ScGa2N3 (space group P3m1, no. 156) was studied in PET-OMAD-S (machine-learned potential), where its unit cell volume equals 73.85 Å³ and its number of atoms in the cell equals 6. LaYCrN4 (space group Cmcm, no. 63) was studied in r2SCAN, where its unit-cell volume equals 407.4 Å³ and its number of atoms in the cell equals 28. Pd4Au6Po4Te7 (space group P-3m1) was studied in r2SCAN+rVV10, where its unit cell volume equals 512.8 Å³ and its number of formula units Z equals 1. BaPbTi2O6 (space group P4mm, no. 99) was studied in PBE, where its unit cell volume (Z = 1) equals 135.1 Å³. Ni2TeSe (space group P-6m2, no. 187) was studied in PET-OMat-S (machine-learned potential), where its unit cell volume equals 67.77 Å³ and its number of formula units Z equals 1. Ti2ZrMoSi4 (space group Pmm2, no. 25) was studied in LDA, where its cell volume V (Z = 1) equals 120.0 Å³. Mg2ZnO3 (space group Immm, no. 71) was studied in SevenNet-0+D3(BJ) (machine-learned potential), where its cell volume equals 114.1 Å³, its number of atoms in the cell equals 12 and its volume per atom equals 9.505 Å³. Ta3Os2 (space group I4/mmm, no. 139) was studied in r2SCAN, where its unit-cell volume (10 atoms) equals 164.4 Å³. Cs3Bi2I6Cl3 (space group P-3m1, no. 164) was studied in BLYP (remark: it relaxed far from the starting structure), where its unit cell volume (14 atoms) equals 876.5 Å³ and its volume per atom equals 62.61 Å³. Ni3AgIn2 (space group P-6m2, no. 187) was studied in MACE-MPA-0 (machine-learned potential), where its unit cell volume (Z = 1) equals 103.4 Å³ and its volume per atom equals 17.23 Å³. TaNbAsSb (space group Pc, no. 7) was studied in HISS, where its cell volume equals 151.1 Å³ and its number of formula units Z equals 2. Zn3STe2 (space group P3m1, no. 156) was studied in PET-OMat-S (machine-learned potential), where its unit-cell volume (6 atoms) equals 158.2 Å³ and its volume per atom equals 26.36 Å³.